First-principles data

r2SCAN gives intermetallic TiFe7 (Im-3m) a net magnetic moment μ of 1.93 μ_B/atom.
r2SCAN+rVV10 gives the potassium lithium neptunium chloride KLiNpCl6 (P-31c) an electron density-of-states effective mass of 22 m_0, an effective density of states in the conduction band at 300 K of 2.6e+21 cm⁻³, a ΔE to next CB (same spin) of 0.00 eV, an exchange splitting between the conduction band minima of the two spin channels of 0.49 eV, a hole density-of-states effective mass of 18 m_0 and an effective density of states for holes at T = 300 K of 1.9e+21 cm⁻³.
r2SCAN gives Mn3CAs (Cmcm) a nearest-neighbour bond length d(Mn–C) of 1.96 Å and a nearest-neighbour bond length d(Mn–As) of 2.56 Å.
r2SCAN+rVV10 gives the hafnium tin sulfide HfSnS3 (P21/m) an E_f of -1.21 eV/atom.
r2SCAN predicts that intermetallic Ni2IrPd (P4/mmm) has a normalized volume derivative of the magnetic moment, (V/M)(dM/dV) of 2.32 and a bulk modulus under hydrostatic loading of 228 GPa.
r2SCAN predicts that intermetallic Mg2Ag4Zn (Cmmm) (remark: metallic, and in good metals electrons carry most of the heat) has a bulk/shear modulus ratio of 2.73, a compressional wave velocity of 3.99 km/s, a shear sound velocity of 1.98 km/s, an average sound speed v_avg of 2.22 km/s, a Debye temperature (ΘD) of 250 K and a glass limit of κ_lat of 0.63 W m-1 K-1.
PET-OMat-S (machine-learned potential) predicts that a (11-20) slab of MoTaSi2C4 (P3m1) (4.7 Å thin film) has a surface energy γ of 1.94 J/m².
HSE06 gives interstitial Zn (Zn_i) diffusion in orthorhombic Si2N2O (q=0) (remark: this method missed its lab check) a migration energy Em parallel to [0 0 1] of 0.48 eV.
r2SCAN+rVV10 predicts that the vanadium molybdenum sulfide VMoS4 (P-6m2) has a modulus of rigidity of 33.9 GPa, an E-modulus of 83.9 GPa, a Poisson ratio of 0.24, a ρ of 4.26 g cm⁻³, a bulk modulus under hydrostatic loading of 38.0 GPa and a universal anisotropy index A^U of 5.9.
PET-OMat-S (machine-learned potential) gives W2SiGe (Cmmm) a lowest zone-centre optic mode frequency (negative when imaginary) of -153.3 1/cm.
PET-OMAD-S+D3(BJ) (machine-learned potential) predicts that Ca4Sr2SeTe5 (C2/m) has an E_f of -1.77 eV/atom.
r2SCAN predicts that intermetallic Nb5V2 (R-3m) has an e-ph resistivity at 300 K (I ∥ ab) of 41.40 μΩ·cm, a c-axis resistivity due to electron-phonon scattering at 300 K of 39.00 μΩ·cm, a dimensionless electron–phonon coupling λel-ph of 1.331 and an electron mean free path λ (300 K) of 1.745 nm.
r2SCAN gives tetragonal YC2 (I4/mmm) a bulk modulus of 120 GPa.
r2SCAN predicts that intermetallic VZn2 (I4/mmm) has an E_f of -0.12 eV/atom.
PBEsol gives an Ag dopant on a Ti site in titanium silicide TiSi2 (P3212) (1 of 9 replaced) a substitution energy E_sub of 3.04 eV.
r2SCAN + spin-orbit coupling gives the bismuth ruthenium selenide BiRuSe (P21/c) (remark: The undoped crystal's own electrons and holes change the coefficient by 10 μV/K or more up to 10¹⁹ per cm³ at 600 K and up to 10²⁰ at 900 K, and the second set's often at heavier doping and lower temperature too. Those values, of which some even have their sign reversed, hang on the gap, and on giving electrons and holes the same relaxation time. r2SCAN usually makes a gap too narrow. HSE06 gives these bands a gap of 0.80 eV) an undoped Seebeck coefficient along the third-best conducting direction at 300 K of 402 μV/K, an undoped Seebeck coefficient along the third-best conducting direction at 600 K of 144 μV/K and an undoped Seebeck coefficient along the third-best conducting direction at 900 K of 16 μV/K.
HSE06 predicts that the manganese titanium selenide MnTi2Se4 (C2/m) (uud state) has a net magnetic moment μ of 0.14 μ_B/atom.
r2SCAN predicts that the strontium molybdenum oxide Sr3MoO6 (R-3) has an electron density-of-states effective mass of 4.0 m_0, an effective density of states in the conduction band at 300 K of 2e+20 cm⁻³, an energy difference between the first and second conduction bands of 0.08 eV, an effective mass of a hole (m*h) of 5.9 m_0, a hole density-of-states effective mass of 15 m_0 and an effective density of states for holes at T = 300 K of 1.4e+21 cm⁻³.
r2SCAN predicts that a crystalline Ru3Ti/a-ZrO2 stack, with 4.5 O/nm² at the interface (remark: a learned potential made the glass; this method failed its lab check) has a metal gate effective work function of 4.390 eV.
r2SCAN gives intermetallic YMg4Al2 (Cmmm) a Re(ε) at 633 nm of -14 and an imaginary part of the dielectric function at 633 nm of 26.
r2SCAN gives intermetallic SrLaIr (P21/m) an E_f of -0.51 eV/atom.
r2SCAN+rVV10 gives RbAg2AuS2 (C2/m) a splitting of the top two valence bands of 0.15 eV.
r2SCAN gives Na2Cu(SO4)2·6H2O (P21/c) an electron density-of-states effective mass of 21 m_0, an effective density of states in the conduction band at 300 K of 2.4e+21 cm⁻³, a ΔE to next CB (same spin) of 0.00 eV, an exchange splitting between the conduction band minima of the two spin channels of 3.00 eV, a hole density-of-states effective mass of 14 m_0 and an effective density of states for holes at T = 300 K of 1.3e+21 cm⁻³.
r2SCAN+U predicts that the magnesium cobalt palladium oxide MgCoPdO4 (Imma) (remark: may be too low, without LO-TO splitting) has a maximum phonon wavenumber of 658 1/cm.
r2SCAN+rVV10 predicts that CsCeSeF2 (Cmcm) has a nearest-neighbour bond length d(Ce–F) of 2.21 Å, a nearest-neighbour bond length d(Cs–F) of 3.01 Å and a nearest-neighbour bond length d(Ce–Se) of 3.04 Å.
DD-r2SCANH with spin-orbit coupling gives Zn4TeS3 (I-42m) a DD-r2SCANH minimum direct gap minus fundamental gap of 0.00 eV.
r2SCAN predicts that the scandium vanadium silicide Sc3V2Si3 (P63/mcm) has a net magnetic moment μ of 0.00 μ_B/atom.
r2SCAN + spin-orbit coupling predicts that MnPO4 (P-1) has a magnetocrystalline anisotropy K of 1.21 MJ/m³ and a MAE of 0.56 meV per magnetic atom.
rVV10 gives Tl2Pb2S3 (C2/m) a lowest zone-centre optic mode frequency (negative when imaginary) of 35.87 1/cm.
r2SCAN gives SnNb6C2P3 (P-6m2) a ρ of 7.22 g cm⁻³, an energy relative to the most stable decomposition products of 9 meV/atom, a cohesive energy of 6.44 eV/atom and a DOS(EF) of 0.35 per eV per atom.
r2SCAN+rVV10 gives the (011) surface of ZnGeSb2 (Pmma) a surface energy γ of 0.63 J/m².
HSE06 predicts that a Sc dopant on an Al site (site 2 of 5) in intermetallic TiAl3 (I4/mmm) (8.33% Sc-doped) has an electronic density of states near the Fermi level (within about 0.4 eV) of 0.379 states/eV per atom.